DFT results

Formula & Symmetry & Functional & Isochoric heat capacity (50 K) [J/(mol K)] & Isochoric heat capacity (100 K) [J/(mol K)] & Isochoric heat capacity (200 K) [J/(mol K)] & Isochoric heat capacity (298 K) [J/(mol K)] & Isochoric heat capacity (600 K) [J/(mol K)] & Isochoric heat capacity (1000 K) [J/(mol K)] \\
\hline
Ge1 Mn1 O1 & Imm2 & r2SCAN & 18.9 & 40.5 & 60.6 & 67.5 & 72.9 & 74.1 \\